Simulation summary

| Compound | Space group | Functional | Result |
|---|---|---|---|
| cubic Laves phase LaAl₂ | - | rSCAN | conventional cell volume 536.8 Å³; number of formula units Z 8 |
| Cs2VCl5Br | I4mm | r²SCAN | volume of the unit cell (Z = 2) 557.1 Å³ |